{"compound": "AcNpHfO6", "space_group": "P-31c", "method": "r²SCAN+U", "E_above_hull [meV/atom]": 93, "theoretical density [g cm⁻³]": 8.46}
{"compound": "SnSi3", "space_group": "P3m1", "system": "neutral tin vacancy (site 2 of 3), 36 atoms per supercell", "method": "r²SCAN+rVV10", "density of states within about 0.4 eV of the Fermi energy [states/eV per atom]": 0.178}
{"compound": "strontium zinc oxide (SrZnO2)", "space_group": "R-3m", "system": "ε_biax = -2% in the (10-10) plane", "method": "HSE06", "CBM effective mass [m0]": 0.54}
{"compound": "Cs4FeSe4", "space_group": "P42/nmc", "method": "r²SCAN+rVV10", "opposite-spin valence band edge below the VBM [eV]": 0.17, "opposite-spin conduction band edge above the CBM [eV]": 1.20}
{"compound": "YScAu2", "space_group": "P4/mmm", "method": "r2SCAN", "Bader volume averaged over Y sites [Å^3]": 15.7, "Bader volume averaged over Sc sites [Å^3]": 11.0, "Bader volume averaged over Au sites [Å^3]": 28.9}
{"compound": "NaCd2InBr6", "space_group": "R3", "method": "PBEsol", "elastic stiffness constant C33 [GPa]": 32.97, "elastic stiffness constant C44 [GPa]": 7.34, "max. Γ phonon freq. (computed cell) [cm^-1]": 167.2, "isotropic Poisson ratio (VRH)": 0.390, "vL (polycrystal) [km/s]": 2.819, "polycrystalline transverse sound velocity [km/s]": 1.198}
{"compound": "Gd2NbO5", "space_group": "P4/n", "method": "r2SCAN", "cell volume per atom [Å³/atom]": 12.1}
{"compound": "MnIr3Al2", "space_group": "P4/mmm", "method": "r2SCAN", "absorptive part of the interband relative permittivity at 0.5 eV": 20, "absorptive part of the interband relative permittivity at 0.75 eV": 19, "absorptive part of the interband relative permittivity at 1 eV": 18, "absorptive part of the interband relative permittivity at 1.25 eV": 22, "absorptive part of the interband relative permittivity at 1.5 eV": 29, "absorptive part of the interband relative permittivity at 2 eV": 17}
{"compound": "Sr2Ru2Rh3B4", "space_group": "Fmmm", "method": "r2SCAN", "σ_abs/V for a small spherical nanoparticle in water at λ = 400–700 nm [μm²/μm³]": 19, "σ_abs/V for a small spherical nanoparticle in water at λ = 700–1350 nm [μm²/μm³]": 6.7}
{"compound": "Al2NP", "space_group": "P3m1", "method": "rSCAN", "remark": "doubtful: the gap is so narrow that the bands may be inverted", "CBM effective mass [m0]": 0.23}
{"compound": "MgCd4O5(100) slab", "space_group": "I-4", "system": "7.8 Å thick film", "method": "HSE06", "valence band maximum below the vacuum level [eV]": 6.20}
{"compound": "Ni13Al4Sb2Si2O28", "space_group": "C2/m", "method": "r²SCAN+U", "magnetic moment per atom [μB/atom]": 0.29}
{"compound": "InSbSe2", "space_group": "C2/c", "method": "r2SCAN", "avg. NN distance at the Sb site (2 neighbors) [Å]": 2.822}
{"compound": "KNaCeSe3", "space_group": "P21/m", "method": "HSE06", "computed bandgap energy [eV]": 1.72}
{"compound": "La6N3S4Br", "space_group": "Pnma", "method": "r2SCAN", "S 3p orbital occupancy per atom": 4.7, "occupied S 3p band centre relative to the VBM [eV]": -2.05, "Br 4p orbital occupancy per atom": 5.3, "occupied Br 4p band centre relative to the VBM [eV]": -3.37}
{"compound": "EuMnBi2", "space_group": "I4/mmm", "method": "r²SCAN+rVV10", "theoretical density [g cm⁻³]": 9.18}
{"compound": "Tl3La2USe6", "space_group": "C2/m", "method": "r²SCAN+rVV10 shifted to the HSE06 gap", "long-wavelength limit of the optical refractive index n∞": 2.73, "ion-clamped dielectric constant": 7.43, "real part of the complex refractive index at 589 nm": 2.68, "long-wavelength refractive-index anisotropy": 0.121, "optical birefringence at 589 nm": 0.408, "E_onset (direct absorption, α = 1/μm) [eV]": 1.61}
{"compound": "Zr2Se3", "space_group": "C2/m", "method": "r²SCAN, from the Fermi surface", "mean plasma energy ħω_p [eV]": 3.65}
{"compound": "dicobalt phosphide (Co2P)", "space_group": "I4/mmm", "method": "HSEsol", "remark": "doubtful", "density of states within about 0.4 eV of the Fermi energy [states/eV per atom]": 0.273}
{"compound": "ErBi2O4Cl", "space_group": "P4/mmm", "system": "negative charge carriers (e⁻)", "method": "r²SCAN + SOC", "thermopower at 900 K for a doping level of 1e+18 cm⁻³ [uV/K]": -492, "thermopower at 900 K for a doping level of 1e+19 cm⁻³ [uV/K]": -297, "thermopower at 900 K for a doping level of 1e+20 cm⁻³ [uV/K]": -126}
{"compound": "Co3Cu4", "space_group": "R3", "method": "PBEsol", "magnetic moment per atom [μB/atom]": 0.65}
{"compound": "MnRhZn2", "space_group": "P4/mmm", "method": "HSE06", "computed bandgap energy [eV]": 0.00}
{"compound": "Ba2IrAuZn6", "space_group": "Fm-3m", "method": "r2SCAN", "absorptive part of the interband relative permittivity at 0.5 eV": 12, "absorptive part of the interband relative permittivity at 0.75 eV": 10, "absorptive part of the interband relative permittivity at 1 eV": 19, "absorptive part of the interband relative permittivity at 1.25 eV": 6.1, "absorptive part of the interband relative permittivity at 1.5 eV": 5.9, "absorptive part of the interband relative permittivity at 2 eV": 12}
{"compound": "SrZrTi2O7", "space_group": "C2", "method": "B1WC", "computed bandgap energy [eV]": 5.47}